DFT results

compound, symmetry, functional, remark, result, lab value
C8H10BaN2O7, C2/c, r²SCAN+rVV10, -, hole mass (at 35° from the normal to the bc plane) 2.6 m_e; hole mass (along b) 3.0 m_e; hole mass (at 21° from [10−1]) 4.0 m_e, -
Ag₂GaS₃, "Imm2, #44", r2SCAN, -, resistivity times mean free path along worst axis 51.8 ×10⁻¹⁶ Ω m², -
MgPd5P, P4/mmm, r2SCAN, -, resistivity at 300 K 11 μΩ cm, -
Fm-3m YSe(100) on P41212 SiO2(100), -, r²SCAN+rVV10 with HSE06 band edges, this method failed a lab check: a barrier's change between two metals on one substrate, electron barrier 2.52 eV; hole barrier 5.04 eV, -
Nb₃O₈Rb, "Pmmn, #59", r2SCAN, -, distance to the next valence band 0.00 eV, -
NH₄BC₄N₄, "I4₁/a, #88", r²SCAN+rVV10, -, energy above hull 377 meV/atom; cohesive energy 5.02 eV/atom; density 1.27 g/cm³, "density 1.177 g/cm³ (tetragonal, calculated from X-ray cell)"
Cu₂Hg₆Nb, "Immm, #71", r2SCAN, -, energy of formation 0.2 eV per atom, -
MgSiN2, P41212, r2SCAN, -, net moment 0.0 μB per atom, -
Ti6NbRu5, Immm, r2SCAN, -, reflectance (450 nm) 59 %; reflectance (550 nm) 61 %; reflectance (633 nm) 61 %; reflectance (650 nm) 61 %, -
cubic YMg (100)/orthorhombic Ca₂Sn (001) interface, -, r²SCAN+rVV10, -, shortest distance across 3.08 Å; interface dipole 0.19 eV, -
Ca₄O₂SeTe, "Amm2, #38", SG4, -, volume 22 Å³ per atom, -
RbBaFe2Cl8, C2/m, r²SCAN+U+rVV10, -, states at the Fermi level per eV per atom of its element (Ba 5d) 0.044; states at the Fermi level per eV per atom of its element (Fe 3d) 3.50; states at the Fermi level per eV per atom of its element (Cl 3p) 0.19, -
K₂O₂Zn, "I4/mmm, #139", PBEsol, -, elastic constant C33 99.17 GPa; elastic constant C44 10.05 GPa; Poisson's ratio (Hill average) 0.303; longitudinal speed of sound in a polycrystal 4.301 km/s; transverse speed of sound in a polycrystal 2.284 km/s; elastic Debye temperature 282.1 K, -
film of antiperovskite Ti₃InN (100) on cubic InSb (100), -, r²SCAN+rVV10 with HSE06 band edges, this method failed a lab check: a barrier's change between two metals on one substrate, electron barrier -0.0779 eV; hole barrier 0.167 eV, -
BiSeTe, "C2/m, #12", r2SCAN, -, energy of formation -0.3 eV per atom, -
BaCuGe, "P6₃/mmc, #194", OFR2, doubtful: it includes the strain energy of another functional's geometry, energy of formation -0.4 eV per atom, -